Calculated properties

[DFT-r2SCAN] Ti₂WC₃ (space group C2/m): elastic constant (C11) = 603 GPa, elastic constant (C12) = 146 GPa, elastic constant (C13) = 170 GPa, elastic constant (C22) = 601 GPa, elastic constant (C23) = 173 GPa, elastic constant (C33) = 572 GPa
[r2SCAN+rVV10] Ti6Sn4W3MoO32 (space group P1): formation energy = -2.60 eV per atom
[DFT-r2SCAN] Y₂RuB₆ (space group Pbam) (remark: metallic, and in good metals electrons carry most of the heat): bulk over shear modulus = 1.09, longitudinal sound speed = 8.79 km/s, transverse sound speed = 5.65 km/s, mean sound speed = 6.20 km/s, Debye temperature = 838 K, minimum lattice thermal conductivity = 2.3 W/(m K)
[DFT-HSE06] HfO₂ (space group Pca2₁), F at the O position neighboring a vacant Hf site (remark: F_O–v_Hf(-5) may not be converged; F_O–v_Hf can rearrange into a lower defect): net spin moment (charge -5) = 0 μB
[r2SCAN+rVV10] Sm₁₆WZn₇Sb₃₂ (space group I4̄2m): shear modulus = 37 GPa, Young's modulus = 93 GPa
[r2SCAN+rVV10] C₁₅H₁₄O₇ (space group P2₁): electron mass (along b) = 7.5 m_e
[r2SCAN+rVV10] Ni₅GaTe₂ (space group I4/mmm): colour CIELAB (L*) = 83, colour CIELAB (a*) = 0.00, colour CIELAB (b*) = 3, colour CIELAB (C*) = 3
[DFT-PBEsol] Fe₄IrCoGe₂ (space group P4̄m2), As at the Ge position, 1-in-8 replacement: density of states within about 0.4 eV of the Fermi level = 0.686 states/eV per atom, spin polarisation near the Fermi level = -20.60 %, largest spin moment on one atom = 2.752 μB
[r2SCAN+rVV10] PbLu₆Bi₉Te₂₄ (space group Cm): net magnetic moment = 0.00 μB per atom
[DFT-r2SCAN] ScNi₂Ge (space group Cmcm): field gradient Vzz (Sc) = -1.40 ×10²¹ V/m², field gradient's asymmetry (Sc) = 0.43, quadrupole coupling size (Sc) = 7.44 MHz, highest NQR line (Sc) = 1.56 MHz, field gradient Vzz (Ni) = -2.20 ×10²¹ V/m², field gradient's asymmetry (Ni) = 0.99
[DFT-r2SCAN] CdBe2Se3 (space group Fdd2): electronic permittivity = 5.96, ionic permittivity = 3.02, refractive index = 2.44, birefringence = 0.052, reflectance below the gap = 0.176, electronic polarisability = 18.3 Å³ per formula unit
[r2SCAN+rVV10] CuSnBr₃ (space group C2/m): energy above hull = 47 meV/atom, cohesive energy = 3.00 eV/atom, density = 4.96 g/cm³, formation energy with spin-orbit coupling = -0.585 eV/atom
[r2SCAN+rVV10 with HSE06 band edges] face-centered cubic Ag(110)/cubic Li₂S(110) stack, coincidence cell 3 (remark: this method failed a lab check: a barrier's change between two metals on one substrate): electron barrier = 1.43 eV, hole barrier = 2.89 eV
[DFT-r2SCAN] LiYCuIn (space group F-43m): absorption of a small sphere in water (400 to 700 nm) = 13 μm²/μm³, absorption of a small sphere in water (700 to 1350 nm) = 5.0 μm²/μm³
[DFT-r2SCAN] ThAl₂ (space group Fd3̄m): mean Bader basin volume (Th) = 25.5 Å³, mean Bader basin volume (Al) = 19.7 Å³
[DFT-r2SCAN] Pt3Sb2 (space group Ibam): states at Fermi level with spin-orbit coupling = 0.27 per eV per atom
[r2SCAN+rVV10] KGdMgS₃ (space group P2₁/m): energy above hull = 110 meV/atom, cohesive energy = 4.61 eV/atom, density = 3.25 g/cm³
[DFT-r2SCAN] TbB6 (space group Pm-3m): interband ε2 (0.5 eV) = 7.1, interband ε2 (0.75 eV) = 2.0, interband ε2 (1 eV) = 0.82, interband ε2 (1.25 eV) = 0.47, interband ε2 (1.5 eV) = 0.46, interband ε2 (2 eV) = 0.49
[DFT-r2SCAN] Bi₂ZnTiO₆ (space group Amm2): mean Bader charge (Bi) = 1.92 e, mean Bader charge (Zn) = 1.36 e, mean Bader charge (Ti) = 2.26 e, mean Bader charge (O) = -1.24 e
[DFT-r2SCAN] ordered Rb₀.₅K₀.₅AuSe₀.₅S₀.₅ (space group Amm2): volume = 30.4 Å³ per atom
[DFT-r2SCAN] ordered Ba₀.₂₅Sr₀.₅Ca₀.₂₅MgCd₂Co (space group I4/mmm): density of states within about 0.4 eV of the Fermi level = 0.523 states/eV per atom
[DFT-r2SCAN] Mg2InPN4 (space group Pmn21) (remark: signs depend on the cell's orientation): second-harmonic coefficient (d31) = 3.30 pm/V, second-harmonic coefficient (d33) = -2.83 pm/V, second-harmonic coefficient (d32) = 0.75 pm/V
[DFT-r2SCAN] (0 0 1) InOF surface (space group Fddd), terminated by a half layer of F over O: outer atoms move out from slab middle (F) = -0.12 Å
[DFT-r2SCAN] Rh₂NiGa (space group P4/mmm): permittivity at 633 nm (ε1) = -0.55, permittivity at 633 nm (ε2) = 30
[r2SCAN+DMFT at 600 K with a fixed double counting] CuNiS₄ (space group P2₁/c), double counting: fixed, bands: r2scan, kelvin: 600: magnetic ions' share of the states at the poorer edge of the gap by DMFT, taken as 0 if there is no gap or a wide band sets it = 0.00 %
[r2SCAN+rVV10] Mo(110) on Zr-terminated CaZrO₃(010) (orthorhombic perovskite type): spacing = 1.59 Å
[r2SCAN+rVV10] cubic GaP(110) on top of cubic CaF₂(110), coincidence cell 4: work of separation = 0.452 J/m², shortest distance across = 1.91 Å, interface dipole = 2.30 eV
[r2SCAN + SOC] Pd₇Pt₃ (space group C2/m): magnetic hardness parameter = 6.62, bound on the energy product = 16 kJ/m³, spin magnetisation = 0.29 T
[DFT-r2SCAN] anatase-type ZrO2 (space group I41/amd): shear modulus = 40 GPa, Young's modulus = 111 GPa [expt.: ZrO2 (phase not stated): shear modulus = 95 GPa (ceramic, 298 K, dense, CaO-stabilised), Young's modulus = 207 GPa (ceramic, typical value)]
[r2SCAN + SOC] Ca₃N₂ (space group R3̄c) (remark: The undoped crystal's own electrons and holes change the coefficient by 10 μV/K or more up to 10¹⁸ per cm³ at 900 K, and the second set's often at heavier doping and lower temperature too. Those values hang on the gap, and on giving electrons and holes the same relaxation time. r2SCAN usually makes a gap too narrow. HSE06 gives these bands a gap of 1.72 eV): undoped Seebeck coefficient with scattering by density of states (900 K) = -616 μV/K
[DFT-r2SCAN] Ba₇Ge₃N₂ (space group Cmmm): plasma frequency = 1.11 eV, rms Fermi velocity = 3.17 ×10⁵ m/s, resistivity times mean free path = 134 ×10⁻¹⁶ Ω m², lowest plasma frequency = 0.63 eV, highest plasma frequency = 1.33 eV, resistivity times mean free path along best axis = 98.3 ×10⁻¹⁶ Ω m²
[DFT-r2SCAN] Ag₂PbZrS₂Se₂ (space group C2): bulk modulus = 24 GPa